Calculated properties

As measured, ZnGeAs2 (I-42d) has a band gap of 1.15 eV (chalcopyrite, 300 K). At the G0W0 and the Wannier-Mott model, for the lowest exciton, which may be dark or indirect level, chalcopyrite ZnGeAs2 (I-42d) (on the r2SCAN structure) (remark: with the binding by the Wannier–Mott model) shows a calculated optical gap of 1.02 eV.